First-principles data

Within PBE0-1/3, C12H14MnN4O14 [P-1, No. 2] (at 1.5 GPa) is found to have a calculated band gap of 1.9 eV.
Within SCAN0, BaHfSe3 [Amm2, No. 38] is found to have a calculated band gap of 1.8 eV.